{"compound": "ReTaBaNaO6", "space_group": "P4/nmm, No. 129", "method": "HSE06", "formation enthalpy [eV per atom]": -2.43}
{"compound": "HfSnK2TeSe3", "space_group": "Pm, No. 6", "method": "PBEsol", "formation enthalpy [eV per atom]": -1.02}
{"compound": "Mo2Co5Ni", "space_group": "Amm2", "method": "PBEsol", "formation enthalpy [eV per atom]": -0.10}
{"compound": "KNO3", "space_group": "R3m, No. 160", "measured": "KNO3 (Pnma): formation enthalpy = -494.63 kJ/mol (298.15 K)", "method": "r2SCAN", "formation enthalpy [eV per atom]": -1.07}
{"compound": "Al3GaGeSb2Te", "space_group": "Cm", "method": "MACE-MPA-0 (machine-learned potential)", "formation enthalpy [eV per atom]": -0.16}
{"compound": "Al2Ga3InP6", "space_group": "Pmm2, No. 25", "method": "PBEsol", "formation enthalpy [eV per atom]": -0.41}
{"compound": "AlGaNbGe", "space_group": "I-4m2, No. 119", "method": "r2SCAN", "formation enthalpy [eV per atom]": -0.20}
{"compound": "MgAcCsS3", "space_group": "P21/m, No. 11", "method": "r2SCAN+rVV10", "formation enthalpy [eV per atom]": -1.95}